Computed values

[r2SCAN+rVV10] C12H28Cl2CuN4O2 [P-1, no. 2]: unit cell volume (49 atoms) = 397.4 Å³